Computed values

AlPt₄La₂Ge₃ (P-4m2) was studied in r²SCAN, where its E_above_hull equals 19 meV per atom, its E_coh equals 5.67 eV/atom, its N(EF) equals 0.52 per eV per atom, its bare linear specific-heat coefficient γb equals 12.4 mJ/(mol K²), its mass density equals 11.14 g/cc and its spin-orbit-corrected formation energy per atom equals -1.071 eV/atom.

RhTa₃ (Cmcm) was studied in PBEsol+DMFT, where its γ equals 7.792 mJ/(mol K²).

Sc6OsZn5 (Cmmm) was studied in r²SCAN, where its E_above_hull equals 0.0 meV per atom, its E_coh equals 3.76 eV/atom, its N(EF) equals 0.65 per eV per atom, its bare linear specific-heat coefficient γb equals 18.4 mJ/(mol K²), its mass density equals 6.02 g/cc and its spin-orbit-corrected formation energy per atom equals -0.452 eV/atom.

Within r²SCAN, ordered LaMg₁.₅Zn₀.₅ (R-3m) is found to have an E_above_hull of 30 meV per atom, an E_coh of 2.60 eV/atom, a N(EF) of 0.63 per eV per atom, a bare linear specific-heat coefficient γb of 4.47 mJ/(mol K²) and a mass density of 4.42 g/cc.